Calculated properties

Within HSE12s, the point defect Pt_Pd in SrPdSi (space group P213) (sublattice concentration 1/16) is found to have a density of states within about 0.4 eV of the Fermi level of 0.241 states/eV per atom.